According to r2SCAN+D4, monoclinic SbXeF7 (P21/m, no. 11) has a total magnetic moment of 0.00 μB/formula unit. According to r2SCAN+U, rhombohedral Fe2(SeO4)3 (R-3, no. 148) has a net moment per formula unit of 0.00 μB. According to r2SCAN+rVV10, tetragonal In17N12 (P-4m2, no. 115) has a total spin moment per formula unit of 0.00 μB. At the OFR2 level, tetragonal Cs2MoBr5I (I4mm, no. 107) (remark: another spin order may be lower) shows a net moment of 2.00 μB/formula unit. At the DFT (r2SCAN) level, M-type LuTaO4 (C2/c, no. 15) shows a total spin moment of 0.00 μB per formula unit. According to r2SCAN+D4, orthorhombic YbB (Cmcm, no. 63) has a magnetic moment of 0.00 μB/formula unit. According to DFT (PBEsol), cubic CoGe (Pm-3m, no. 221) has a net moment of 0.76 μB/formula unit. According to PBE+U, monoclinic CoInMnO4 (C2/c, no. 15) (remark: another spin order may be lower) has a total magnetization per formula unit of 7.0 Bohr magnetons. According to DFT (r2SCAN), rhombohedral NaCu2Ti2Te4 (R3m, no. 160) has a net moment per formula unit of 3.00 μB. At the r2SCAN+rVV10 level, RhBi3 (Im-3) shows a magnetic moment per formula unit of 0.00 μB. At the DFT (r2SCAN) level, L12 Fe3Ni shows a magnetic moment of 9.14 μB per formula unit. According to DFT-LDA, hexagonal Ni3In has a magnetic moment of 0.29 μB/formula unit.